First-principles data

Ga₁₁Ti₂V₁₁O₄₈ (space group P1), gap: HSE06, wavelength: 193, period: 100, width: 28, height: 150
functional: Meep, on r2SCAN with the gap of HSE06
wire-grid polarisation extinction ratio for 193 nm light: 45.5 dB
193 nm transmittance as a wire-grid polarizer: 33 %

Cd₃Se₄ (space group C222)
functional: Meep, on r2SCAN+rVV10
wire-grid polarisation extinction ratio for 193 nm light: 28.3 dB
193 nm transmittance as a wire-grid polarizer: 27 %